DFT results

| Crystal | Space group | System | Theory | Remark | Result |
|---|---|---|---|---|---|
| Ca3PbS4 | R-3m, No. 166 | - | DFT-HSE06 | - | net moment 0.00 μB per atom |
| TiAgMoAl5 | P4/mmm, No. 123 | - | PET-OMat-S (machine-learned potential) | - | shear modulus (Hill average) 65.03 GPa; Young's modulus (Hill average) 165.0 GPa; elastic constant C11 176.7 GPa; elastic constant C12 100.5 GPa; elastic constant C13 83.26 GPa; elastic constant C33 181.3 GPa |
| In2AlP3 | P3m1, No. 156 | - | DFT-PBE | doubtful | static permittivity 12.9 |
| FeTaSe4 | Cm, No. 8 | freestanding sheet, thickness 1 layer | PBE+D3(BJ) | - | cleavage energy 0.51 J/m² |